DFT-PBEsol predicts that BaCd2P2 (No. 164) has a lowest ω_opt(Γ) (< 0 if imaginary) of 67.25 cm⁻¹, a direction-averaged lattice contribution to the thermal conductivity at 300 K of 5.147 W/mK, a κph(300 K) perpendicular to the c axis of 5.727 W/mK, a lattice thermal conductivity κL along c at 300 K of 3.989 W/mK and an average lattice thermal conductivity of the isotopically pure crystal at 300 K of 5.342 W/mK.